Crystal, Symmetry, System, Method, Result, measured
FePdAl2, "Pm-3m, No. 221", "double counting: fixed, bands: pbesol, kelvin: 600", PBEsol+DMFT at 600 K with a fixed double counting, "DMFT magnetic-ion character of the band-edge states (lesser of the two edge values, 0 if there is no gap or a broad band defines it) 0.00 %", -
TlMoHCl6, "P1, No. 1", -, r2SCAN+U+rVV10, Vzz at the Tl nucleus 9.38 ×10²¹ V/m²; EFG asymmetry parameter η at the Tl site 0.48; Vzz at the Mo nucleus -5.11 ×10²¹ V/m²; EFG asymmetry parameter η at the Mo site 0.36; Mo quadrupolar coupling magnitude 2.72 MHz; highest pure quadrupole resonance frequency of molybdenum 0.796 MHz, -
La3GaO6, Cmc21, -, HSE06 hybrid DFT, theoretical band gap 5.51 eV, -
C4H10Cl4S2Te, "P21, No. 4", -, r2SCAN+rVV10, shortest C–H distance 1.09 Å; shortest C–S distance 1.80 Å; shortest Te–Cl distance 2.46 Å, -
BaIrP, Cmce, -, r2SCAN meta-GGA, unscreened intraband plasma energy 1.82 eV; smallest principal Drude plasma energy ħω_p 1.31 eV; lowest plasmon energy 12.11 eV; opaque-surface solar absorptance α_sol 62 %; T_vis of a 10 nm film 35 %; width of the photon-energy range with hyperbolic dispersion 0.00 eV, -
Sb2SeS2, R-3m, electrons, HSE06+SOC, maximum power factor divided by relaxation time at 300 K with a Seebeck coefficient magnitude of at least 100 μV/K 4.2 ×10¹⁰ W/(m K² s); maximum power factor divided by relaxation time at 600 K with a Seebeck coefficient magnitude of at least 100 μV/K 9.5 ×10¹⁰ W/(m K² s), -
Ba2V3O9, "P21, No. 4", -1% biaxial strain in the (001) plane, GGA-PBEsol, highest spin magnetic moment among all atomic sites 0.712 Bohr magnetons; strain-induced change in total energy 1.141 meV atom⁻¹; avg. in-plane stress (+ = tension) -1.256 GPa, -
Cu3(CO3)2(OH)2, P21/c, -, r2SCAN+U, ΘCW -11 K, Curie-Weiss temperature -10 K (monoclinic)
RbNaPH, "P3m1, No. 156", -, MACE-MPA-0 (machine-learned potential), softest optical mode frequency at q = 0 (negative if unstable) 80.47 1/cm, -
KPuN2, "R-3m, No. 166", -, r2SCAN meta-GGA, N quadrupolar coupling magnitude 0.334 MHz; highest pure quadrupole resonance frequency of nitrogen 0.251 MHz, -
Y3MgCuAu2In2, "Amm2, No. 38", -, r2SCAN meta-GGA, Re εr at 633 nm wavelength -5.0; imaginary part of the dielectric constant at a wavelength of 633 nm 18, -
K3BiPu3S8, "R-3m, No. 166", -, r2SCAN+rVV10, volume per atom 28.0 Å³/atom, -